compound  space group  functional  result
AlGa₃Se₄  No. 186  r2SCAN+rVV10 and r2SCAN  largest shear thickness coupling k2 0.2 %; largest clamped film e31f 0.05 C/m²; largest harvesting figure 0.05 GPa
MnTiZr  No. 74  r²SCAN  bulk modulus 86 GPa
Rb2PbAs2O7  C2/c  r²SCAN  electrons per atom (filled shells, As 4s) 0.5; band centre from the valence band top (filled shells, As 4s) -8.64 eV; electrons per atom (filled shells, As 4p) 1.2; band centre from the valence band top (filled shells, As 4p) -4.76 eV; electrons per atom (filled shells, O 2p) 5.0; band centre from the valence band top (filled shells, O 2p) -2.53 eV
Zn₂AgCu  No. 123  r²SCAN  interband ε2 (3 eV) 11; interband ε2 (5 eV) 4.2